Calculated properties

- cubic Na3N in Pm-3m: r2SCAN+rVV10 absorptance averaged over the solar spectrum in the opaque limit 75 %, daylight transmittance of a 10 nm film 69 %, mean ε2 over 800–2500 nm (interband only, no Drude term) 6.0
- BaAuP in P63/mmc: r2SCAN+rVV10 absorptance averaged over the solar spectrum in the opaque limit 63 %, daylight transmittance of a 10 nm film 30 %, width of the photon-energy range with hyperbolic dispersion 0.00 eV, mean ε2 over 800–2500 nm (interband only, no Drude term) 9.1